Simulation summary

PBEsol+DMFT gives rhombohedral Fe2Sb3 (space group R-3c) (-1.5% isotropic strain within the (0001) plane) a Sommerfeld coefficient of 17.300 mJ/(mol K²).

PBEsol+DMFT gives monoclinic CrIr2 (space group C2/m) a Sommerfeld coefficient of 7.842 mJ/(mol K²).

PBEsol+DMFT gives Ni5PtRh2 (space group I4/mmm) a Sommerfeld coefficient of 70.816 mJ/(mol K²).

PBEsol+DMFT predicts that trigonal NbWCo10 (space group P312) (under 1.5 GPa) has a Sommerfeld coefficient of 86.62 mJ/(mol K²).

PBEsol+DMFT gives CrMoP2 (space group P-6m2) (2 + 2 superlattice) a Sommerfeld coefficient of 6.096 mJ/(mol K²).

PBEsol+DMFT gives a film, in (100) orientation, of LaPdGaAl2 (~9 Å thick ({100} of the parent tetragonal lattice), outermost Al replaced by In) a Sommerfeld coefficient of 8.415 mJ/(mol K²).

PBEsol+DMFT predicts that trigonal HfZrTiSe6 (space group P3m1) (lattice parameters set to HfZrTiS6 values) has a Sommerfeld coefficient of 2.475 mJ/(mol K²).

PBEsol+DMFT predicts that NbW2Pt2Al4 (space group C222) (at 8 GPa) has a Sommerfeld coefficient of 13.302 mJ/(mol K²).

PBEsol+DMFT predicts that ScRh2Si2 (space group I4/mmm) has a Sommerfeld coefficient of 5.385 mJ/(mol K²).

PBEsol+DMFT gives hexagonal MnAl2Si (space group P6_3/mmc) a Sommerfeld coefficient of 5.264 mJ/(mol K²).

PBEsol+DMFT predicts that tetragonal SrRu2Ge2 (space group I4/mmm) has a Sommerfeld coefficient of 5.405 mJ/(mol K²).

PBEsol+DMFT gives orthorhombic NbAl (space group Pnma) a Sommerfeld coefficient of 3.214 mJ/(mol K²).

PBEsol+DMFT predicts that orthorhombic ScRhPtAu (space group Pmmm) has a Sommerfeld coefficient of 9.096 mJ/(mol K²).

PBEsol+DMFT predicts that monoclinic Cu3Ni3Sn2 (space group Pm) (+2.4% isotropic strain within the (010) plane) has a Sommerfeld coefficient of 12.456 mJ/(mol K²).

PBEsol+DMFT predicts that the (100) surface of RhCo2 (space group P4/nmm) (3.9 Å film) has a Sommerfeld coefficient of 71.58 mJ/(mol K²).

PBEsol+DMFT gives C2CuN2Se2 (space group C2/m) a Sommerfeld coefficient of 7.966 mJ/(mol K²).

PBEsol+DMFT predicts that orthorhombic Sc3NiZn2 (space group Cmmm) has a Sommerfeld coefficient of 10.668 mJ/(mol K²).

PBEsol+DMFT gives orthorhombic ordered TiSi0.5Ge1.5 (space group Amm2) a Sommerfeld coefficient of 6.600 mJ/(mol K²).

PBEsol+DMFT predicts that tetragonal ZrTaNbSb (space group I4/mmm) has a Sommerfeld coefficient of 7.404 mJ/(mol K²).

PBEsol+DMFT gives tetragonal ordered Ba0.25Sr0.75NiSi (space group I4mm) a Sommerfeld coefficient of 4.224 mJ/(mol K²).

PBEsol+DMFT gives tetragonal ordered Ti0.5Zr0.5GeAs (space group P4mm) a Sommerfeld coefficient of 2.553 mJ/(mol K²).

PBEsol+DMFT predicts that tetragonal TbRu2B2 (space group I4/mmm) has a Sommerfeld coefficient of 8.280 mJ/(mol K²).

PBEsol+DMFT predicts that tetragonal Nb3C2 (space group P4/mbm) has a Sommerfeld coefficient of 5.755 mJ/(mol K²).

PBEsol+DMFT predicts that tetragonal Nb4W5 (space group I4/mmm) (uniaxially strained by +3.6% along [110], zero transverse strain) has a Sommerfeld coefficient of 12.690 mJ/(mol K²).